DFT results

1. Ruddlesden–Popper Sr3Ti2O7 [I4/mmm]: r2SCAN electron effective mass for density of states calculations 1.5 m_e, N_C (300 K) 4.7e+19 per cm³, energy separation to the next conduction band 0.06 eV, hole effective mass 2.3 m_e, DOS effective mass m*_DOS (holes) 3.7 m_e, valence-band effective DOS at 300 K 1.8e+20 per cm³
2. CsLiMoO4 [F-43m]: r2SCAN electron effective mass for density of states calculations 6.1 m_e, N_C (300 K) 3.7e+20 per cm³, energy separation to the next conduction band 0.20 eV, hole effective mass 4.1 m_e, DOS effective mass m*_DOS (holes) 17 m_e, valence-band effective DOS at 300 K 1.8e+21 per cm³
3. ZnInMoF6 [P312]: r²SCAN+U electron effective mass for density of states calculations 1.5 m_e, N_C (300 K) 4.7e+19 per cm³, energy separation to the next conduction band of the same spin 0.90 eV, E_CBM(opposite spin) − E_CBM 0.12 eV, hole effective mass 2.4 m_e, DOS effective mass m*_DOS (holes) 2.3 m_e
4. Na6VF8 [Fm-3m]: r²SCAN+U electron effective mass for density of states calculations 0.37 m_e, N_C (300 K) 5.6e+18 per cm³, energy separation to the next conduction band of the same spin 2.09 eV, E_CBM(opposite spin) − E_CBM 0.16 eV, DOS effective mass m*_DOS (holes) 42 m_e, valence-band effective DOS at 300 K 6.8e+21 per cm³